Crystal; Space group; Case; Functional; Remark; Result
LiIrS2; P-3m1; -; PET-OMAD-S (machine-learned potential); -; "VRH shear modulus G 35.14 GPa; E_Hill 90.83 GPa; elastic modulus C11 182.8 GPa; elastic modulus C12 60.98 GPa; elastic modulus C13 36.61 GPa; elastic modulus C33 82.07 GPa"
Mg0.75Ti0.25B2; #191; randomly mixed alloy; r2SCAN; -; "average first-neighbour Ti–B interatomic distance 2.43 Å; average first-neighbour Mg–B interatomic distance 2.47 Å"
TaO5As; #5; -; r2SCAN; -; mean atomic volume 12.4 A^3/atom
YErNCl3; #12; -; HSE06; 4f levels left out; theoretical band gap E_g 3.14 eV
Al6NPAs4; #6; -; r2SCAN; -; "density 3.522 g/cm3; average distance from each atom to its closest neighbor 2.254 Å; cell length a 5.336 Å; b 3.834 Å; lattice parameter c 11.67 Å; lattice angle β of the conventional cell 90.02 deg"
CuAuSe4; P21/m; interstitial H; r2SCAN with HSE06 band edges; -; "donor level (+1/0) above E_v 0.47 eV; donor level (+1/0) below E_c 0.02 eV"
CsBiO2; C2/c; -; r2SCAN; -; largest ω_LO among the polar modes 595 cm⁻¹
intermetallic BaPtAuBi2(1 0 0) slab; #11; d_slab = 10.0 Å; BLYP; -; vacuum work function 3.35 eV
copper indium gallium oxide (Cu2InGaO4); #164; at T = 600 K; r2SCAN; -; "κ_ph ∥ a 4.6 W m⁻¹ K⁻¹; κ_L,b 4.6 W m⁻¹ K⁻¹; κ_L along c 9.4 W m⁻¹ K⁻¹"
zirconium niobium nitride (ZrNbN); #129; -; PBEsol; -; "G 103 GPa; Young's modulus 266 GPa"
gold aluminum telluride (AuAlTe2); #49; hole-type charge carriers; HSE06+SOC; -; "maximum PF/τ at 300 K with a Seebeck coefficient of at least 100 μV/K in magnitude 3.2 ×10¹⁰ W/(m K² s); maximum PF/τ at 600 K with a Seebeck coefficient of at least 100 μV/K in magnitude 12 ×10¹⁰ W/(m K² s)"
intermetallic MgPt5Pd2; #12; Pd-site In, site fraction 1/8; r2SCAN; -; density of electronic states g(E) within roughly 0.4 eV on either side of the Fermi level 0.815 states/eV per atom
Zr2GeAs3; #115; -; r2SCAN; -; "Fermi-level DOS projected onto Zr 4d orbitals (per eV per Zr atom) 0.34; Fermi-level DOS projected onto Ge 4s orbitals (per eV per Ge atom) 0.050; Fermi-level DOS projected onto Ge 4p orbitals (per eV per Ge atom) 0.18; Fermi-level DOS projected onto As 4s orbitals (per eV per As atom) 0.020; Fermi-level DOS projected onto As 4p orbitals (per eV per As atom) 0.26"
lanthanum copper cobalt oxide (La3CuCo2O9); #165; -; HSE06; -; theoretical minimum vertical gap between the valence and conduction bands 1.41 eV
lead strontium niobium oxide (Pb3SrNb2O9); #164; using the Ba3SrNb2O9 cell parameters; r2SCAN; -; lowest zone-centre optic mode frequency (negative when imaginary) -146.1 cm⁻¹
RbFeS2O8; #147; -; r2SCAN+U; -; "square root of the c-axis mean-square displacement (MSD) of O at 298 K 0.130 Å; r.m.s. amplitude of thermal vibration of O transverse to the c-axis at T = 298 K 0.109 Å"
intermetallic Mo2W2PdPt7; #25; (001) in-plane biaxial strain of +0.75%; PET-OMat-S (machine-learned potential); -; mean atomic volume 15.5 A^3/atom
C5H8N12O5; #2; -; r2SCAN+rVV10; -; "avg. Bader charge (C) 1.01 e; avg. Bader charge (H) 0.51 e; avg. Bader charge (O) -0.53 e; avg. Bader charge (N) -0.54 e"
calcium lutetium silver sulfide (CaLuAgS3); #12; -; r2SCAN; -; centre of gravity of the occupied S 3p states with respect to the top of the valence band -3.09 eV
intermetallic Ta2NbMo5(1 0 0) slab; #139; d_slab = 6.7 Å; PBEsol; -; density of electronic states g(E) within roughly 0.2 eV on either side of the Fermi level 1.089 states/eV per atom
MgSnSi2O6; -; sheet, two layers, parallel, Sn over Mg; LDA; doubtful; valence band maximum below the vacuum level 3.04 eV
Y2Rb3SbTe6; #12; -; HSE06; -; "theoretical minimum vertical gap between the valence and conduction bands 2.58 eV; theoretical band gap with SOC 2.33 eV; theoretical minimum direct band gap with spin-orbit coupling 2.38 eV"
ErNiSn; Pnma; -; r2SCAN; 4f moments left out; net magnetization 0.00 μ_B/atom
FeCa2SbO6; #11; -; r2SCAN+U; -; elastic constant C46 -0.7 GPa
scandium gallium aluminum oxide (Sc4GaAlO); #63; -; r2SCAN; -; "avg. Bader charge (Sc) 1.45 e; avg. Bader charge (Ga) -2.18 e; avg. Bader charge (Al) -2.08 e; avg. Bader charge (O) -1.53 e"
ScAlO3; R-3; electrons; HSE06+SOC; -; "900 K Seebeck coefficient when doped to 1e+18 carriers per cubic centimeter -866 μV K⁻¹; 900 K Seebeck coefficient when doped to 1e+19 carriers per cubic centimeter -668 μV K⁻¹; 900 K Seebeck coefficient when doped to 1e+20 carriers per cubic centimeter -469 μV K⁻¹; 900 K Seebeck coefficient when doped to 1e+21 carriers per cubic centimeter -272 μV K⁻¹"
Ga2InBN4; #115; -; HSE06; -; theoretical lowest direct bandgap 2.357 eV
calcium vanadium oxide (CaV3O5); #63; -; HSE06; -; theoretical minimum vertical gap between the valence and conduction bands 0.83 eV
yttrium scandium copper oxide (YScCu2O4); #164; (11-20) facet, d_slab = 6.7 Å; LDA; doubtful: it includes the strain energy of another functional's geometry; surface formation energy 1.06 J m-2
Ba6CuAg; P-31c; -; r2SCAN; -; "elastic constant C11 19.0 GPa; elastic constant C12 6.8 GPa; elastic constant C13 5.9 GPa; elastic constant C33 22.8 GPa; elastic constant C44 5.4 GPa; elastic constant C15 -0.7 GPa"
rubidium manganese oxide (Rb3MnO4); #5; -; r2SCAN+U; -; theoretical minimum vertical gap between the valence and conduction bands 2.40 eV
intermetallic PuGa; #139; +2.25% uniaxial deformation along [110]; r2SCAN; -; net magnetization 2.75 μ_B/atom